DFT results

r²SCAN+rVV10 and r²SCAN predicts that SrLa2Te4 in I-42d has an elastic constant C11 of 97.4 GPa, an elastic constant C12 of 23.4 GPa, an elastic constant C13 of 24.4 GPa, an elastic constant C33 of 95.9 GPa, an elastic constant C44 of 23.0 GPa and an elastic constant C66 of 21.2 GPa.

r2SCAN meta-GGA predicts that PtRhRuTi in Pmmm, orthorhombic has an elastic constant C44 of 183 GPa, an elastic constant C55 of 192 GPa and an elastic constant C66 of 207 GPa.